When the Al3As2Sb(100) surface (I-4m2, #119) (d_slab = 4.2 Å) is calculated with rSCAN, the surface electron affinity is 3.72 eV. We ran HSE06@PBE on a sheet of MoTe2 (two layers, parallel, Te over Te) and found that its electron affinity is 3.43 eV. When the (110) surface of rock-salt AgCl (Fm-3m) (3.9 Å film) is calculated with r2SCAN, the surface electron affinity is 4.09 eV. Experimentally, AgCl (Fm-3m) has a surface electron affinity of 3 eV. When a free-standing 2D crystal of hafnium dioxide (biaxially strained in plane by -1.2%) is calculated with HSEsol, the electron affinity is 2.79 eV.